Crystal	Symmetry	Case	Theory	Result	experimental value
beta-V2O5	P21/m	ultrathin sheet, 2 ML	PBE+D3(BJ)	cleavage energy 0.4 J/m²	-
orthorhombic PtSi	Pnma	(011) surface	r²SCAN	surface energy 1.2 J/m²	-
elpasolite Rb2NaAlF6	-	-	HSE06	calculated least direct gap 9.48 eV	-
ZnTe co-doped with 10^19.42 cm⁻³ As and 10^20.7 cm⁻³ S and grown at 1000 °C with an anion share of 0.37	-	-	HSE (33% exact exchange) with PBEsol spin-orbit shift	acceptor level 0.0481 eV	-
Cs2AgRhF6	Fm-3m	-	r2SCAN+rVV10	energy of formation -2.3 eV per atom	-
K2AgNbS4	Fddd	-	r2SCAN+rVV10	lowest optical vibration at Γ -22 cm⁻¹; highest vibration at Γ, with the longitudinal shift 449 cm⁻¹	-
Cs2Tl2V2O7	R-3m	-	r²SCAN	hole mass in the heaviest direction 2.23 mₑ; holes' distance to the next band at their edge 0.77 eV; electrons' least distance to the next band, among the states near their edge 0.00 eV; holes' least distance to the next band, among the states near their edge 0.66 eV	-
GaAlSb2	R-3m	-	revPBE	density of states within about 0.2 eV of the Fermi level 0.530 states/eV per atom; mean Fermi velocity 8.889 10⁵ m/s	-
rocksalt LiBr	-	under 5 GPa	PBE	shear modulus (Hill average) 26.51 GPa; Young's modulus (Hill average) 66.76 GPa; elastic constant C11 84.69 GPa; elastic constant C12 26.89 GPa; elastic constant C44 25.03 GPa	LiBr (NaCl structure, Fm-3m) at ambient pressure: Young's modulus = 37.67 GPa (polycrystal, 298 K, Voigt-Reuss-Hill average of single-crystal constants, from single-crystal elastic constants), C12 = 18.7 GPa (single crystal, 298 K, adiabatic, ultrasonic); LiBr (NaCl type, Fm-3m) at ambient pressure: C11 = 39.2 GPa (single crystal, 300 K, adiabatic); LiBr (rock salt, Fm-3m) at ambient pressure: shear modulus = 14.7 GPa (300 K, Hill average of single-crystal elastic constants, ultrasonic pulse), C44 = 19.1 GPa (single crystal)
LiGaAl	Cmcm	wavelength: 286, thickness: 10	PBE	chroma C* 5; share of sunlight that a flat surface absorbs 26 %; share of daylight that a film 10 nm thick passes 7 %; width of the hyperbolic range of photon energy 0.00 eV	-
Ce2Mn2Cu15	R-3m	-	PBE	net moment 0.0 μB per atom	-
Hg2PO3F	Cm	-	r2SCAN, of the electrons alone	birefringence 0.618; refractive index 1.933	-
He2CoFeF6	P4/mmm	-	r2SCAN+U	energy of formation -1.9 eV per atom	-
ZrSiSe	P4/nmm	face: (0 0 1)	a learned potential, on slabs that it relaxed and DFT didn't	mean surface energy of the equilibrium shape, from slabs that a learned potential relaxed and DFT didn't 0.90 J/m²; share of the equilibrium shape on its main form of face, from slabs that a learned potential relaxed and DFT didn't 60 %; flatness of the equilibrium shape, from slabs that a learned potential relaxed and DFT didn't 3.25; elongation of the equilibrium shape, from slabs that a learned potential relaxed and DFT didn't 1; sphericity of the equilibrium shape, from slabs that a learned potential relaxed and DFT didn't 0.74; share of the equilibrium shape on {001}, from slabs that a learned potential relaxed and DFT didn't 60 %	-
alpha-SnO	P4/nmm	ultrathin sheet, 1 monolayer	vdW-DF-cx	cleavage energy 0.6 J/m²	-
Np2In5Bi	Pbam	-	r²SCAN	density 9.99 g/cm³; energy above competing phases -15 meV/atom; cohesive energy 3.28 eV/atom; states at Fermi level 0.52 per eV per atom	-